Computed values

Crystal & Symmetry & Theory & Result \\
\hline
ScZr5Ru4 & P4/mmm & DFT (PBEsol) & volume of the unit cell (10 atoms) 179.2 Å³ \\
HfTiO4 (hafnium titanate) & P2/c & DFT (PBEsol) & conventional cell volume (12 atoms) 151.5 Å³ \\
L12 Au3Ni & - & EAM (force field) & unit cell volume (4 atoms) 62.37 Å³ \\
GaInAsSb & Pmm2 & DFT (PBE) & unit cell volume 237.7 Å³; number of atoms in the cell 8 \\
NiCaAs & P63/mmc & DFT (PBEsol) & unit-cell volume 113.2 Å³; number of atoms in the cell 6 \\
Ba4Si7Ge & C2 & DFT (PBEsol) & cell volume (24 atoms) 604.8 Å³ \\
IrMnBr6 & R-3 & DFT (PBEsol) & unit cell volume (hexagonal axes) 573.9 Å³; number of atoms in the cell 24 \\
AlAgRe2 & P4/mmm & DFT (PBEsol) & conventional cell volume (Z = 1) 58.70 Å³ \\